First-principles data

At the Stillinger-Weber (force field) level, rhombohedral cadmium mercury zinc telluride CdHg3Zn3Te7 (R3m) shows a unit-cell volume (hexagonal axes) of 1315 Å³, a number of atoms in the cell of 42 and a volume per atom of 31.30 Å³.
According to revTPSS, cubic intermetallic MgScPdCu (F-43m) has a unit-cell volume (Z = 4) of 261.4 Å³ and a volume per atom of 16.34 Å³.
At the r2SCAN meta-GGA level, tetragonal intermetallic Rb2Ga3 (I4/mmm) shows a unit-cell volume of 590.2 Å³, a number of formula units Z of 4 and a volume per atom of 29.51 Å³.
At the r2SCAN meta-GGA level, ScFe2Si2 (I4/mmm) shows a unit-cell volume of 143.8 Å³, a number of atoms in the cell of 10 and a volume per atom of 14.38 Å³.
At the r2SCAN meta-GGA level, rhombohedral intermetallic Li7Ba2 (R-3m) shows a unit-cell volume (hexagonal axes, Z = 6) of 1709 Å³.
According to r2SCAN meta-GGA, tetragonal barium rhodium antimonide BaRh2Sb2 (I4/mmm) has a unit-cell volume of 250.2 Å³ and a number of formula units Z of 2.
According to r2SCAN meta-GGA, orthorhombic intermetallic CeNiAl4 (Cmcm) has a unit-cell volume (Z = 4) of 424.1 Å³.
At the DFT-LDA level, triclinic scandium zirconium carbide Sc3Zr6C8 (P1) shows a unit-cell volume (17 atoms) of 225.1 Å³.
At the rVV10 level, tetragonal RhSi4O10 (P4/ncc) shows a unit-cell volume of 831.6 Å³ and a number of formula units Z of 4.
At the rev-vdW-DF2 level, LiOH (P4/nmm) shows a unit-cell volume of 54.12 Å³ and a number of formula units Z of 2.
According to PET-MAD-S 1.6 (machine-learned potential), monoclinic PbZn3S2Se2 (Pm) has a unit-cell volume of 193.2 Å³, a number of atoms in the cell of 8 and a volume per atom of 24.15 Å³.
According to PET-MAD-S 1.6 (machine-learned potential), hexagonal gallium carbide Ga2C (P63/mmc) has a unit-cell volume of 82.80 Å³ and a number of atoms in the cell of 6.
According to r2SCAN+rVV10, tetragonal BaSrCd2Cr4O16 (P-4m2) has a unit-cell volume of 349.3 Å³, a number of atoms in the cell of 24 and a volume per atom of 14.56 Å³.
According to PET-OMat-S (machine-learned potential), tetragonal gold germanide Au4Ge (I-42m) has a unit-cell volume of 195.6 Å³, a number of formula units Z of 2 and a volume per atom of 19.56 Å³.
According to AM05, wurtzite GaSb (P63mc) has a unit-cell volume of 116.9 Å³ and a number of formula units Z of 2.
At the r2SCAN meta-GGA level, cubic nickel zinc arsenide NiZnAs (F-43m) shows a unit-cell volume (Z = 4) of 177.3 Å³ and a volume per atom of 14.77 Å³.
According to revPBE+D3, rhombohedral chromium oxide Cr2O3 (R-3c) has a unit-cell volume (hexagonal axes, Z = 6) of 287.7 Å³.
At the HSE06 hybrid DFT level, rhombohedral intermetallic Ti2PtAl3 (R-3m) shows a unit-cell volume (hexagonal axes, Z = 3) of 279.0 Å³.
According to GFN1-xTB (tight binding), monoclinic SiSn (C2/c) has a unit-cell volume of 427.7 Å³ and a number of formula units Z of 8.
At the PBE+D3(BJ) level, monoclinic indium sulfide InS (C2/m) shows a unit-cell volume of 183.0 Å³, a number of formula units Z of 4 and a volume per atom of 22.87 Å³.
According to DFT (PBEsol), tetragonal copper mercury aluminum selenide CuHg2AlSe4 (I-4) has a unit-cell volume (Z = 2) of 395.8 Å³.
At the DFT (PBEsol) level, monoclinic magnesium copper oxide Mg3CuO4 (C2/m) shows a unit-cell volume (Z = 2) of 149.5 Å³ and a volume per atom of 9.344 Å³.
At the DFT (PBEsol) level, monoclinic CdGa4P4Se (Cm) shows a unit-cell volume of 428.4 Å³, a number of atoms in the cell of 20 and a volume per atom of 21.42 Å³.
At the DFT-LDA level, MnAl (Pm-3m) shows a unit-cell volume (Z = 1) of 23.90 Å³.
According to DFT (PBEsol), monoclinic Al3Ga3S6TeSe2 (Cm) has a unit-cell volume of 691.7 Å³ and a number of formula units Z of 2.
According to r2SCAN meta-GGA, orthorhombic tantalum tungsten oxide TaWO4 (Cmmm) has a unit-cell volume (Z = 2) of 137.3 Å³.
At the PET-OMat-S (machine-learned potential) level, hexagonal copper telluride CuTe (P63mc) shows a unit-cell volume of 305.1 Å³ and a number of atoms in the cell of 12.
According to DFT (PBEsol), rhombohedral silver copper chloride AgCuCl2 (R-3m) has a unit-cell volume (hexagonal axes, Z = 3) of 213.8 Å³.
At the MACE-MPA-0 (machine-learned potential) level, orthorhombic cobalt iron boride CoFeB2 (Amm2) shows a unit-cell volume (Z = 2) of 62.43 Å³ and a volume per atom of 7.804 Å³.
At the r2SCAN meta-GGA level, monoclinic lithium copper hafnium oxide Li7CuHf4O12 (P2) shows a unit-cell volume of 241.4 Å³ and a number of formula units Z of 1.
According to PET-OMat (a learned potential that was trained on PBE), at its own relaxed structure and not DFT's, orthorhombic PtSi (Pnma) has a unit-cell volume (8 atoms) of 122.5 Å³.
According to MACE-MPA-0 (machine-learned potential), orthorhombic intermetallic RuPt2AgAl4 (Pmmm) has a unit-cell volume of 116.6 Å³ and a number of atoms in the cell of 8.